Formula; Symmetry; Case; Theory; Remark; Result
MgAl2Ge2N4; P-3m1; -; DFT (r2SCAN); -; bulk modulus 58 GPa
LaNiN3; C2/m; -; DFT (r2SCAN); -; elastic constant (C46) -0.9 GPa
Co2Ir; Pnma; -; DFT (r2SCAN); -; "mean Bader charge (Co) 0.34 e; mean Bader charge (Ir) -0.67 e"
BaBiO3; Imma; -; DFT (r2SCAN); -; "absorption of a small sphere in water (400 to 700 nm) 5.9 μm²/μm³; absorption of a small sphere in water (700 to 1350 nm) 33 μm²/μm³"
LaYO2(CN2); P3m1; -; DFT (r2SCAN); signs depend on the cell's orientation; "electrons' part of the Pockels coefficient (r22) 0.30 pm/V; electrons' part of the Pockels coefficient (r51) 0.14 pm/V; electrons' part of the Pockels coefficient (r13) 0.18 pm/V; electrons' part of the Pockels coefficient (r33) 0.28 pm/V"
Zr2TiN; P63/mmc; (11-20) surface, 7.9 Å film; r2SCAN+D3(BJ); -; density of states within about 0.2 eV of the Fermi level 0.854 states/eV per atom
Sr2ZnP2; Ibam; Li substitutional on Zn; hybrid DFT (HSE06); -; "transition level above valence band (0/-1) 0.02 eV; transition level below conduction band (0/-1) 1.38 eV"
Zn23SiS24; Cm; -; DFT (r2SCAN); -; volume 19.8 Å³ per atom
LiAgTa2Se6; R3; -; DFT (r2SCAN); -; lowest optical phonon at the zone centre (negative if imaginary) 53.08 cm⁻¹
CaMgRhGe2; I-4m2; -; DFT (r2SCAN); -; states at the Fermi level 0.59 per eV per atom
SnGe2TeSe2; Cmc21; -; r2SCAN+rVV10; -; "field gradient Vzz (Te) -2.75 ×10²¹ V/m²; field gradient's asymmetry (Te) 0.77; field gradient Vzz (Se) 7.26 ×10²¹ V/m²; field gradient's asymmetry (Se) 0.35"
CsMnP; P4/nmm; -; r2SCAN+rVV10; -; formation energy -0.68 eV per atom
Li2MgMo6CN8; R3m; -; anisotropic Eliashberg theory in r2SCAN; -; superconducting temperature by anisotropic Eliashberg theory in r2SCAN 9.4 K
Ag2CuTaTe4; P-42m; -; hybrid DFT (HSE06); -; computed least direct gap 2.26 eV
Fe2Zn; Cmcm; -; DFT (r2SCAN); -; site moments (Zn) -0.08 μB
MgBeSe2; I-42d; N substitutional on Se; r2SCAN with HSE06 band edges; further charges may be stable; emission width at 300 K (electron capture at charge 0) 0.53 eV
Ti2MoPd; P4/mmm; -; vdW-DF3-opt1; -; volume 15.3 Å³ per atom
InHgBi2P2; Pm; in the InHgBi2As2 lattice; DFT (PBEsol); without LO-TO splitting; highest zone-center phonon frequency 210 cm⁻¹
C3H14F5N; P-1; -; hybrid DFT (HSE06); -; computed band gap 9.76 eV
Mg2Ag8Sn; C2/m; -; DFT (r2SCAN); -; "field gradient Vzz (Mg) 0.26 ×10²¹ V/m²; field gradient's asymmetry (Mg) 0.53; quadrupole coupling size (Mg) 1.27 MHz; highest NQR line (Mg) 0.362 MHz"
MgAl2O4 spinel; Fd-3m; Be on Al's site; hybrid DFT (HSE06); -; "transition level above valence band (+3/+2) 0.40 eV; transition level below conduction band (+3/+2) 6.77 eV; transition level above valence band (0/-1) 1.43 eV; transition level below conduction band (0/-1) 5.75 eV"
YBi2InO6; P21/c; -; DFT (r2SCAN); -; "field gradient Vzz (In) 2.31 ×10²¹ V/m²; field gradient's asymmetry (In) 0.68; quadrupole coupling size (In) 43.2 MHz; highest NQR line (In) 6.92 MHz"
Ti3NbIn2; P-3m1; -; DFT (r2SCAN); -; "mean Bader charge (Ti) 0.99 e; mean Bader charge (Nb) -0.59 e; mean Bader charge (In) -1.19 e"
MgPd3B; C2; -; DFT (r2SCAN); -; "interband ε2 (0.5 eV) 80; interband ε2 (0.75 eV) 47; interband ε2 (1 eV) 31; interband ε2 (1.25 eV) 29; interband ε2 (1.5 eV) 25; interband ε2 (2 eV) 18"